Simulation summary

With r2SCAN, we obtain for GaIr2MgBa2 [#72] a L* value of 77, a CIELAB red-green coordinate a* of 2, a CIE 1976 b* coordinate of -3 and a chroma in the CIE L*a*b* colour space of 3.
Calculations on CaAg3Sb2 [Immm] with r2SCAN yield a L* value of 78, a CIELAB red-green coordinate a* of 0.00, a CIE 1976 b* coordinate of -3 and a chroma in the CIE L*a*b* colour space of 3.
With r2SCAN, we obtain for GaCrCo2 Heusler alloy a L* value of 80, a CIELAB red-green coordinate a* of 0.00, a CIE 1976 b* coordinate of -5 and a chroma in the CIE L*a*b* colour space of 5.
With r2SCAN, we obtain for Al2Ba3Ge2 [#12] a L* value of 70, a CIELAB red-green coordinate a* of -1, a CIE 1976 b* coordinate of -3 and a chroma in the CIE L*a*b* colour space of 3.
Calculations on Bi3Te2Se2 [#12] with r2SCAN+rVV10 yield a L* value of 80, a CIELAB red-green coordinate a* of -3, a CIE 1976 b* coordinate of -5 and a chroma in the CIE L*a*b* colour space of 6.
With r2SCAN, we obtain for Zn3AgZr4 [#123] a L* value of 78, a CIELAB red-green coordinate a* of 1, a CIE 1976 b* coordinate of 2 and a chroma in the CIE L*a*b* colour space of 2.
Calculations on GaCa3N [#221] with r2SCAN yield a L* value of 55, a CIELAB red-green coordinate a* of -1, a CIE 1976 b* coordinate of 14 and a chroma in the CIE L*a*b* colour space of 14.
Calculations on In4PtIrLa2 [#38] with r2SCAN yield a L* value of 78, a CIELAB red-green coordinate a* of 2, a CIE 1976 b* coordinate of 1 and a chroma in the CIE L*a*b* colour space of 2.
With r2SCAN, we obtain for Sn5InFe3 [#191] a L* value of 84, a CIELAB red-green coordinate a* of -2, a CIE 1976 b* coordinate of 0.00 and a chroma in the CIE L*a*b* colour space of 2.
With r2SCAN, we obtain for Sc6Si2Te3Se [#12] a L* value of 67, a CIELAB red-green coordinate a* of 4, a CIE 1976 b* coordinate of 2 and a chroma in the CIE L*a*b* colour space of 4.
Calculations on VTaB [#62] with r2SCAN yield a L* value of 78, a CIELAB red-green coordinate a* of 0.00, a CIE 1976 b* coordinate of 4 and a chroma in the CIE L*a*b* colour space of 4.
With r2SCAN, we obtain for GaZn2Ni9 [#123] a L* value of 85, a CIELAB red-green coordinate a* of -1, a CIE 1976 b* coordinate of 4 and a chroma in the CIE L*a*b* colour space of 5.
With r2SCAN, we obtain for Zn2Pd2Ca [#139] a L* value of 85, a CIELAB red-green coordinate a* of 3, a CIE 1976 b* coordinate of 12 and a chroma in the CIE L*a*b* colour space of 12.
With r2SCAN, we obtain for La7Sb [Fm-3m] a L* value of 88, a CIELAB red-green coordinate a* of -4, a CIE 1976 b* coordinate of 7 and a chroma in the CIE L*a*b* colour space of 8.
With r2SCAN, we obtain for RhNi2MgN [#123] a L* value of 72, a CIELAB red-green coordinate a* of 2, a CIE 1976 b* coordinate of 7 and a chroma in the CIE L*a*b* colour space of 8.
Calculations on NiNb2P [#11] with r2SCAN yield a L* value of 77, a CIELAB red-green coordinate a* of 1, a CIE 1976 b* coordinate of 1 and a chroma in the CIE L*a*b* colour space of 1.
With r2SCAN, we obtain for GaIn2Ti9 [#123] a L* value of 80, a CIELAB red-green coordinate a* of 4, a CIE 1976 b* coordinate of 8 and a chroma in the CIE L*a*b* colour space of 9.
With r2SCAN, we obtain for CaMg2Cu3 [P63/mmc] a L* value of 87, a CIELAB red-green coordinate a* of 7, a CIE 1976 b* coordinate of 7 and a chroma in the CIE L*a*b* colour space of 10.
With r2SCAN, we obtain for Sr4AlGe3 [Pmm2] a L* value of 70, a CIELAB red-green coordinate a* of -5, a CIE 1976 b* coordinate of -2 and a chroma in the CIE L*a*b* colour space of 5.
Calculations on GaRuV2 [#216] with r2SCAN yield a L* value of 82, a CIELAB red-green coordinate a* of 0.00, a CIE 1976 b* coordinate of -1 and a chroma in the CIE L*a*b* colour space of 1.
Calculations on PdLa2Ge [#38] with r2SCAN yield a L* value of 74, a CIELAB red-green coordinate a* of 1, a CIE 1976 b* coordinate of 5 and a chroma in the CIE L*a*b* colour space of 5.
With r2SCAN, we obtain for Ag6Pd6Ca [#71] a L* value of 79, a CIELAB red-green coordinate a* of 2, a CIE 1976 b* coordinate of 4 and a chroma in the CIE L*a*b* colour space of 5.
Calculations on Ir4Mg8Ca [#139] with r2SCAN yield a L* value of 75, a CIELAB red-green coordinate a* of -3, a CIE 1976 b* coordinate of 6 and a chroma in the CIE L*a*b* colour space of 6.
Calculations on AlGa4Y [#51] with r2SCAN yield a L* value of 90, a CIELAB red-green coordinate a* of -1, a CIE 1976 b* coordinate of 0.00 and a chroma in the CIE L*a*b* colour space of 1.